La4Cu2O(100) surface in I4/mmm, #139 (9.8 Å film) was studied in r²SCAN, where its surface energy equals 0.87 J m-2.

The (001) surface of Zr5S2 in C2/c (15.9 Å film) was studied in GGA-PBEsol, where its surface energy equals 1.77 J m-2.

Ba2U2O7(100) surface in Imma, #74 was studied in r²SCAN (remark: may be polar), where its surface energy equals 1.04 J m-2.

FeNi4(101) surface in I4/m, #87 was studied in r²SCAN, where its surface energy equals 2.59 J m-2.

Within r²SCAN, the (001) facet of magnesium indium oxide (MgIn2O4) in P4122, #91 (terminated by a half-occupied layer of In over O, MgInO3, In, MgInO3, O, In and MgInO4) is found to have a surface energy of 1.43 J m-2.

Ge3Ir2S3(4-3-11) surface in R-3, #148 was studied in r²SCAN, where its surface energy equals 1.10 J m-2.

Within r²SCAN, Ho6Ni2Sn(011) surface in Immm, #71 (terminated by a half-occupied layer of Sn over Ho) is found to have a surface energy of 1.18 J m-2.

The (110) surface of IrRhZnSi in F-43m (6.3 Å film) was studied in HSEsol (remark: doubtful: it includes the strain energy of another functional's geometry), where its surface energy equals 1.76 J m-2.

Within r²SCAN, WReB(112) surface in Ima2, #46 is found to have a surface energy of 3.00 J m-2.

Within r2SCAN+rVV10, the (001) surface of In3SbSe2 in I4/mmm is found to have a surface energy of 0.48 J m-2.

BaGa2SiSe6(110) surface in P1, #1 was studied in r²SCAN, where its surface energy equals 0.39 J m-2.

Within r²SCAN, Ca2Sn3O8(0001) surface in R-3m, #166 is found to have a surface energy of 0.87 J m-2.

V6IrSi(321) surface in Pm-3, #200 was studied in r²SCAN, where its surface energy equals 3.01 J m-2.

Zr2Co2Zn(210) surface in P4/mbm, #127 was studied in r²SCAN, where its surface energy equals 1.89 J m-2.

Ru3Pt2Ag(010) surface in Cm, #8 (6.8 Å film) was studied in r²SCAN, where its surface energy equals 2.28 J m-2.

Within r²SCAN, the (101) facet of Li2In(HPO4)(PO4) in P21, #4 is found to have a surface energy of 0.70 J m-2.

CaMgPb(101) surface in Pnma, #62 (terminated by Pb over Ca) was studied in r²SCAN, where its surface energy equals 0.72 J m-2.

alpha-sodium hexafluoroarsenate(01-12) surface (terminated by F over 2 F) was studied in r²SCAN, where its surface energy equals 0.14 J m-2.

MgTe2O5(001) surface in Pbcn, #60 was studied in r²SCAN, where its surface energy equals 0.38 J m-2.

Within r2SCAN+rVV10, La2TeS2(10-10) surface in P-3m1, #164 (terminated by a half-occupied layer of Te over LaS) is found to have a surface energy of 0.84 J m-2.

Within r²SCAN, Cs3LaV2O8(0001) surface in P-3m1, #164 (remark: may be polar) is found to have a surface energy of 0.58 J m-2.

The (011) facet of calcium cyanamide (CaCN2) in Pnma, #62 (terminated by N over CaC) was studied in r²SCAN, where its surface energy equals 0.52 J m-2.

Within r²SCAN, the (100) surface of rock-salt ScSe in Fm-3m (ending in ScSe over ScSe) is found to have a surface energy of 0.44 J m-2.

The (100) surface of K2Hg(TeO3)2 in P-1 was studied in r²SCAN, where its surface energy equals 0.15 J m-2.